DFT results

r2SCAN+rVV10 predicts that melt-quenched amorphous Al17.1Ta16.4O66.6 (remark: a learned potential made the glass) has an optical relative permittivity ε_opt of 3.51 and a static dielectric constant of 12.7.